| compound | space group | case | functional | remark | result |
|---|---|---|---|---|---|
| Pd9InSb2 | P-3m1, trigonal | [0001], [1-100] shear strain component = +4.5% | PBEsol | - | wavenumber of the lowest-lying optical phonon at the Brillouin zone centre (negative if imaginary) 26.66 1/cm |
| NbO2 | P-1, triclinic | - | r2SCAN | - | Re(ε) at 633 nm 4.4; ε_2 at 633 nm 6.6 |
| Zr6CoSb2 | P-62m, hexagonal | - | r2SCAN | - | avg. Bader charge (Zr) 0.98 e; avg. Bader charge (Co) -2.23 e; avg. Bader charge (Sb) -1.84 e |
| CaCo2SiC | Cmcm, orthorhombic | - | r2SCAN | - | shear modulus 88.3 GPa; E-modulus 221 GPa; Poisson's ratio σ 0.25; theoretical density 5.09 g/cm^3; bulk modulus under hydrostatic loading 149 GPa; universal anisotropy index A^U 0.27 |
| Ca3Rh2H | C2/c, monoclinic | - | r2SCAN | - | Rh 4d PDOS per atom integrated over occupied states 8.9; occupied Rh 4d band center relative to the Fermi level -1.87 eV; H 1s PDOS per atom integrated over occupied states 1.3; occupied H 1s band center relative to the Fermi level -5.72 eV |
| ThFe2As2 | I4/mmm, tetragonal | - | r2SCAN | - | bulk modulus B_0 116 GPa |
| Ti2Ge3Si | C2221, orthorhombic | - | r2SCAN | - | upper limit of the phonon spectrum 361 1/cm; arithmetic mean of the phonon frequencies 207 1/cm; Debye temp. (from avg. phonon frequency) 397 K; largest phonon DOS gap 17 1/cm; zero-point vibrational energy 38.5 meV per atom; specific heat c_v at 298 K 0.400 J/(g K) |
| Pb5Se3Te2 | Immm, orthorhombic | at p = 2 GPa | LDA | - | mean atomic volume 28.1 Å³ per atom |
| a-(Al2O3)0.389(ZrO2)0.542(TiO2)0.069 | - | - | r²SCAN+rVV10 | a learned potential made the glass | harmonic heat capacity at 500 K 0.724 J/(g K); harmonic heat capacity at 600 K 0.756 J/(g K) |
| Sr2CaPd4Ga3 | P-4m2, tetragonal | - | r2SCAN | - | mean Bader atomic volume of strontium 19.4 Å³; mean Bader atomic volume of calcium 13.7 Å³; mean Bader atomic volume of palladium 25.9 Å³; mean Bader atomic volume of gallium 19.6 Å³ |
| LaGaAl2 | Amm2, orthorhombic | - | r2SCAN | - | 44 component of the elastic stiffness tensor in Voigt notation 27.7 GPa; 55 component of the elastic stiffness tensor in Voigt notation 58.1 GPa; 66 component of the elastic stiffness tensor in Voigt notation 68.4 GPa |
| C14H16Cu2N8S4 | P-1 | at 1.5 GPa | r²SCAN+rVV10 | - | net magnetic moment μ 0.05 μB/atom |
| Mo6RuGa | Pm-3 | - | r2SCAN | - | theoretical density 10.2 g/cm^3 |
| Sc2RuB6 | Pbam | - | r2SCAN | - | abs. cross section per particle volume (small sphere in water, 400–700 nm) 11 μm²/μm³; abs. cross section per particle volume (small sphere in water, 700–1350 nm) 3.4 μm²/μm³ |
| AgGa5Se8 | P-42m | - | r²SCAN+rVV10 | - | formation energy relative to the convex hull 6 meV per atom; E_coh per atom 3.49 eV per atom; theoretical density 5.28 g/cm^3 |
| Tb3WO6(BO3) | P63, hexagonal | Be incorporated on the B sublattice (Be_B) | HSE06 | 4f levels left out | (0/1+) level relative to the valence band maximum 0.86 eV; (0/1+) level's depth below the conduction band minimum 4.00 eV; (1−/0) level relative to the valence band maximum 0.86 eV; (1−/0) level's depth below the conduction band minimum 4.00 eV |